With r2SCAN+rVV10, we obtain for BaIn2P2 [P21/m] a K/G of 1.59, a speed of sound (longitudinal) of 4.06 km s⁻¹, a shear sound velocity of 2.38 km s⁻¹, a mean sound speed of 2.63 km s⁻¹, a characteristic Debye temperature Θ of 261 K and a minimum lattice thermal conductivity of 0.54 W/(m·K).

Calculations on CaAcZnGa [F-43m] with r²SCAN yield a mean atoms-in-molecules (AIM) charge on Ca of 1.32 e, a mean atoms-in-molecules (AIM) charge on Ac of 1.34 e, a mean atoms-in-molecules (AIM) charge on Zn of -1.06 e and a mean atoms-in-molecules (AIM) charge on Ga of -1.60 e.

Calculations on CdB2O4 [I4/m] (-3.6% uniaxial strain along [001], other dimensions held) with r²SCAN yield a mh* (harmonic average over directions) of 1.479 m0, a total energy per atom referenced to zero strain of 18.01 meV/atom and a uniaxial stress σ (positive in tension) of -15.25 GPa.

With r2SCAN+U+rVV10, we obtain for Tl2CrUCl8 [P-1] a first-neighbor distance r(Cr–Cl) of 2.35 Å, a first-neighbor distance r(U–Cl) of 2.58 Å and a first-neighbor distance r(Tl–Cl) of 3.03 Å.